Computed values

With r²SCAN+rVV10, we obtain for glassy In0.84Si0.1Sn0.06O1.58 (remark: a learned potential made the glass) a Cahill–Pohl κ_min at 300 K of 0.91 W m⁻¹ K⁻¹, a κ_min (Cahill-Pohl, high-T limit) of 1.0 W m⁻¹ K⁻¹, a longitudinal wave velocity of 5.03 km/s and a shear wave speed of 2.53 km/s.

Calculations on Ga2Mn5V (I4/mmm, tetragonal) with r²SCAN yield a λ_dip (reflectance) of 410 nm and a reflectance at the dip of 44 %.

Calculations on AlCuLa2S5 (Cmc21, orthorhombic) (at 600 K) with r²SCAN yield a force from third-order IFCs as % of that from second-order IFCs at classical thermal displacements of 26, a % of heat-carrying phonon scattering from 4ph processes of 18 and a 100 × κ_C/(κ_P + κ_C) of 28.

With r²SCAN, we obtain for GaBe4Co (F-43m, cubic) a Co-site V_zz of 0.00 ×10²¹ V/m², a Be-site V_zz of -0.24 ×10²¹ V/m², an asymmetry parameter of the electric field gradient at Be of 0.00, a magnitude of the Be quadrupole coupling constant of 0.302 MHz, a Be NQR frequency ν_NQR (highest line) of 0.151 MHz and a Ga-site V_zz of 0.00 ×10²¹ V/m².

Calculations on InTl2Na3O6 (C2/m, monoclinic) with GGA-PBEsol yield a lowest q = 0 optical phonon frequency ν_opt (minus sign if imaginary) of 74.06 cm⁻¹.

Calculations on the neutral V_Ge defect in α-Ga4GeO8 (Ge-rich) with r²SCAN yield a formation energy before relaxation of 12.93 eV.

Calculations on ZnCuSr2O2Se2 (P3m1, trigonal) (at 300 K) with r²SCAN yield a median heat-carrier speed in the most thermally conductive direction of 1.4 km/s and a median relaxation time τ of the heat carriers in the direction of maximum thermal conductivity of 8.0 ps.

With GGA-PBEsol, we obtain for double perovskite CdBa2TeO6(110) (11.8 Å film) a specific surface energy of 0.98 J/m2.